Computed values

| Formula | Space group | Method | Result |
|---|---|---|---|
| Ba<sub>2</sub>IrRhBi<sub>2</sub>F<sub>2</sub> | #115 | PBEsol | unit cell volume (8 atoms) 183.6 Å³; volume per atom 22.95 Å³ |
| B2 CuY | - | PBE | unit cell volume (2 atoms) 42.40 Å³ |
| LaRh<sub>4</sub>In<sub>6</sub> | #121 | r²SCAN | unit cell volume 476.9 Å³; number of atoms in the cell 22 |
| fcc Co | - | PBEsol | unit cell volume (4 atoms) 41.77 Å³ |